Calculated properties

Task: estimate the r2SCAN result for tetragonal RhAgSn₄ in I4/mcm, #140.
Answer: formation energy relative to the convex hull 75 meV/atom, cohesion energy 3.69 eV/atom, DOS(E_F) 0.31 per eV per atom, Sommerfeld parameter γ from the bare DOS at E_F 4.32 mJ/(mol K²), theoretical density 8.74 g/cm^3 and heat of formation with spin-orbit effects included -0.124 eV/atom

Task: estimate the r2SCAN result for hexagonal CoRu₇ in P6̄m2, #187.
Answer: S_vib at 50 K 8.8 J/(mol K), S_vib at 100 K 55.2 J/(mol K), S_vib at 200 K 154.4 J/(mol K), S_vib at 298 K 225.6 J/(mol K), S_vib at 600 K 359.2 J/(mol K) and S_vib at 1000 K 460.0 J/(mol K)

Q: What does r2SCAN give for tetragonal Fe₄CuZn₅ in P4/mmm, #123?
A: The formation energy relative to the convex hull is 22 meV/atom, the cohesion energy is 3.02 eV/atom, the DOS(E_F) is 0.40 per eV per atom, the Sommerfeld parameter γ from the bare DOS at E_F is 9.5 mJ/(mol K²) and the theoretical density is 8.15 g/cm^3.

Q: What does PBEsol+DMFT give for orthorhombic Ta₅Cu in Cmmm, #65?
A: The Sommerfeld coefficient is 9.798 mJ/(mol K²).

Q: What does r2SCAN give for orthorhombic ZrCoIn in Pmma, #51?
A: The formation energy relative to the convex hull is 50 meV/atom, the cohesion energy is 4.59 eV/atom, the DOS(E_F) is 0.53 per eV per atom, the Sommerfeld parameter γ from the bare DOS at E_F is 3.75 mJ/(mol K²) and the theoretical density is 8.20 g/cm^3.

Q: What does r2SCAN give for monoclinic Th₂CoNi in P2₁/m, #11?
A: The formation energy relative to the convex hull is 0.0 meV/atom, the cohesion energy is 5.60 eV/atom, the DOS(E_F) is 0.63 per eV per atom, the Sommerfeld parameter γ from the bare DOS at E_F is 5.92 mJ/(mol K²), the theoretical density is 11.44 g/cm^3 and the heat of formation with spin-orbit effects included is -0.316 eV/atom.

Task: estimate the r2SCAN result for tetragonal TaPt₁₂Sn₃ in P4/mmm, #123.
Answer: formation energy relative to the convex hull 9 meV/atom, cohesion energy 5.85 eV/atom, DOS(E_F) 0.20 per eV per atom, Sommerfeld parameter γ from the bare DOS at E_F 7.5 mJ/(mol K²), theoretical density 18.46 g/cm^3 and heat of formation with spin-orbit effects included -0.445 eV/atom

Task: estimate the r2SCAN result for Sr3Ga2Al in P21/c.
Answer: formation energy relative to the convex hull 67 meV/atom, cohesion energy 2.80 eV/atom, DOS(E_F) 0.50 per eV per atom, Sommerfeld parameter γ from the bare DOS at E_F 7.08 mJ/(mol K²) and theoretical density 3.91 g/cm^3

Task: estimate the PBEsol+DMFT result for cubic palladium monosilicide (PdSi) in Pm3̄m, #221 (at p = 3 GPa).
Answer: Sommerfeld coefficient 1.582 mJ/(mol K²)

Task: estimate the PBEsol+DMFT result for orthorhombic Zr₆FeGa₅ in Immm, #71.
Answer: Sommerfeld coefficient 53.87 mJ/(mol K²)

Task: estimate the r2SCAN result for tetragonal Sc₂MnGeC in P4/mmm, #123.
Answer: formation energy relative to the convex hull 0.0 meV/atom, cohesion energy 5.23 eV/atom, DOS(E_F) 0.15 per eV per atom, Sommerfeld parameter γ from the bare DOS at E_F 1.80 mJ/(mol K²) and theoretical density 4.76 g/cm^3

Q: What does r2SCAN give for orthorhombic BaNi₂Zn₃ in Cmcm, #63?
A: The formation energy relative to the convex hull is 0.0 meV/atom, the cohesion energy is 2.86 eV/atom, the DOS(E_F) is 0.52 per eV per atom, the Sommerfeld parameter γ from the bare DOS at E_F is 7.38 mJ/(mol K²) and the theoretical density is 7.06 g/cm^3.

Task: estimate the r2SCAN result for orthorhombic PdPtB in Fdd2, #43.
Answer: formation energy relative to the convex hull 21 meV/atom, cohesion energy 5.62 eV/atom, DOS(E_F) 0.28 per eV per atom, Sommerfeld parameter γ from the bare DOS at E_F 1.98 mJ/(mol K²), theoretical density 13.6 g/cm^3 and heat of formation with spin-orbit effects included -0.279 eV/atom

Task: estimate the r2SCAN result for tetragonal Ba₃AgZn₂ in P4/mmm, #123.
Answer: formation energy relative to the convex hull 37 meV/atom, cohesion energy 2.17 eV/atom, DOS(E_F) 1.02 per eV per atom, Sommerfeld parameter γ from the bare DOS at E_F 14.40 mJ/(mol K²) and theoretical density 5.29 g/cm^3

Q: What does r2SCAN give for Ca3AgAl3Si2 in P-62m?
A: The formation energy relative to the convex hull is 0.0 meV/atom, the cohesion energy is 3.71 eV/atom, the DOS(E_F) is 0.19 per eV per atom, the Sommerfeld parameter γ from the bare DOS at E_F is 4.05 mJ/(mol K²) and the theoretical density is 3.27 g/cm^3.

Task: estimate the PBEsol+DMFT result for tetragonal Nb₂MoSi in P4₂/mmc, #131.
Answer: Sommerfeld coefficient 5.356 mJ/(mol K²)